Ni2LaGe3 (space group I4/mmm) | r²SCAN | Bader volume averaged over La sites 20.4 Å^3 | Bader volume averaged over Ni sites 14.3 Å^3 | Bader volume averaged over Ge sites 18.8 Å^3
KCrW2O8 (space group P-3m1) | r2SCAN+U | O 2p orbital occupancy per atom 4.9 | O 2p-band center vs. VBM (occupied states) -2.89 eV
Fe3UB2 (space group P6/mmm), (0001) biaxial strain, ε = +1.5% | PBEsol | computed band-gap energy 0.00 eV
Ag(001) on BiOCl(001) (matlockite structure) | r2SCAN+rVV10 with HSE06 band edges | ΦBn -0.12 eV
vanadium dioxide fluoride (VO2F) (space group Pnma), absolute temperature 300 K | r2SCAN+rVV10 | cubic anharmonicity of the forces at classical thermal amplitudes as a percentage of the harmonic term 15 | four-phonon scattering as a percentage of all scattering of heat-carrying phonons 17 | coherence contribution to lattice thermal conductivity in percent 6
InPtBa2 (space group Amm2) | r²SCAN | Ba 5p orbital occupancy per atom 6.0 | barycentre of the filled part of the Ba 5p band referenced to the Fermi energy -14.15 eV | Pt 5d orbital occupancy per atom 9.4 | barycentre of the filled part of the Pt 5d band referenced to the Fermi energy -2.69 eV | In 5s orbital occupancy per atom 1.6 | barycentre of the filled part of the In 5s band referenced to the Fermi energy -5.37 eV
CaCu5-type Fe5Th, (10-11) slab | r²SCAN | surface energy γ 2.04 J/m2
AgSbF6 (space group R-3), at 6 GPa | HISS | lowest zone-center optical phonon frequency (negative if imaginary) 88.07 cm-1
Ba2TbNbO6 (space group I4/m) | r²SCAN (remark: without LO-TO splitting) | maximum zone-center phonon frequency (no LO-TO splitting) 797 cm-1
AlGa4PAs4 (space group R3m), (0001) plane strained biaxially by -2.25%, remaining dimensions unchanged | PBEsol | E(ε) − E(0) 13.54 meV atom⁻¹ | mean biaxial stress (tension positive) -4.571 GPa
V2SnBaO8 (space group P-3) | r²SCAN | elastic stiffness C11 58.0 GPa | elastic stiffness C12 -7.3 GPa | elastic stiffness C13 27.8 GPa | elastic stiffness C33 90.9 GPa | elastic stiffness C44 35.8 GPa | elastic stiffness C14 7.9 GPa
YLu2NbO7 (space group Cmcm) | r²SCAN | ρ 7.653 g/cm^3 | ⟨dNN⟩ 2.070 angstrom | cell length a 10.40 angstrom | b-axis lattice constant 7.259 angstrom | c lattice constant 7.399 angstrom | ⟨d⟩ from the Y site to its 8 NNs 2.476 angstrom
Pnnm Bi2O2S(021) on P-3m1 La2O3(0001), fit 2 | r2SCAN+rVV10 | interface separation energy 0.815 J/m2 | shortest nearest-neighbor distance across the interface 2.23 angstrom | interface dipole (ID) 0.435 eV
CoAgIO6 (space group C2) | r²SCAN | ΔEf -0.55 eV atom⁻¹
bismuth orthoniobate (BiNbO4) (space group I4_1/a) | r²SCAN (remark: elastically unstable) | elastic stiffness C16 -47.9 GPa
ZrTeSeS (space group P2_1/m), (10-1) slab, terminated by Te over S | r2SCAN+rVV10 | surface energy γ 0.37 J/m2
GaAlSSe2 (space group Cm), Cm ordering, 57% unlike pairs | PET-OMAD-S (machine-learned potential) | polycrystalline shear wave velocity 2.340 km s⁻¹ | Debye temperature ΘD from the average sound velocity 268.5 K
PtCoGe (space group P2_1/m) | r2SCAN+SOC | magnetic polarization J (spin only) 0.40 T
Al2SiSe (space group I-42d), on the lattice of Al2SiTe | HSE06 | computed minimum direct energy gap 1.988 eV
C14H24Si2 (space group C2/m) | G0W0+BSE | lowest direct exciton binding energy 2.516 eV | index of refraction at 589 nm (excitons included) 1.632
Cr2Ru (space group Fd-3m) | r²SCAN | rigidity modulus 128 GPa | Young modulus 331 GPa
ZrCu2TeSeS (space group C2/m) | r2SCAN+SOC (remark: The undoped crystal's own electrons and holes change the coefficient by 10 μV/K or more up to 10¹⁹ per cm³ at 600 K and up to 10¹⁹ at 900 K, and the second set's often at heavier doping and lower temperature too. Those values hang on the gap, and on giving electrons and holes the same relaxation time. r2SCAN usually makes a gap too narrow. HSE06 gives these bands a gap of 0.70 eV) | thermopower S at room temperature (undoped, direction of third-highest electrical conductivity) -362 μV/K | thermopower S at 600 K (undoped, direction of third-highest electrical conductivity) -281 μV/K | thermopower S at 900 K (undoped, direction of third-highest electrical conductivity) -227 μV/K
Ti4Mo (space group I4/m) | HSEsol | computed band-gap energy 0.00 eV
greenockite (cadmium monosulfide) | MS2 | computed minimum direct band gap 1.52 eV [observed: band gap 2.42 eV (wurtzite, at Γ)]
ordered ScIn1.5Ga1.5 (space group Pmmm) | r²SCAN | ε″ (interband, 0.5 eV) 51 | ε″ (interband, 0.75 eV) 24 | ε″ (interband, 1 eV) 36 | ε″ (interband, 1.25 eV) 37 | ε″ (interband, 1.5 eV) 42 | ε″ (interband, 2 eV) 32
Zr6RhNi (space group Pm-3) | MACE-MPA-0 (machine-learned potential) | ΔEf -0.19 eV atom⁻¹
chalcopyrite BeSiAs2, Si-on-Be antisite (SiBe) | r2SCAN with HSE06 band edges (remark: further charges may be stable) | ε(+/2+) − Ev 1.33 eV | Ec − ε(+/2+) 0.33 eV | ε(0/+) − Ev 1.42 eV | Ec − ε(0/+) 0.24 eV
CoRu4, (0001) slab, parent-cubic {111} orientation, thickness of about 11 Å, with replacement of the outermost ruthenium by copper | HSE06 (remark: doubtful) | work function Φ 4.25 eV
2D heterostructure Mo0.25W0.75Te2/SnS2 | r2SCAN+rVV10 with HSE06 band edges (remark: unreliable, as it has next to no gap) | conduction-band edge of the top layer above that of the bottom layer 1.21 eV
Cu3Te2O6Br2 (space group C2/m), absolute temperature 300 K | r2SCAN+rVV10 | cubic anharmonicity of the forces at classical thermal amplitudes as a percentage of the harmonic term 17 | four-phonon scattering as a percentage of all scattering of heat-carrying phonons 19 | coherence contribution to lattice thermal conductivity in percent 12
MnTi8Ge2 (space group Immm) | r²SCAN | elastic stiffness C44 45.8 GPa | elastic stiffness C55 75.9 GPa | elastic stiffness C66 66.1 GPa
GaSnAgF6 (space group P3) | PBEsol+D3(BJ) (remark: doubtful: this method may have relaxed the cell to another structure than the given one) | mean atomic volume 12.4 Å^3/atom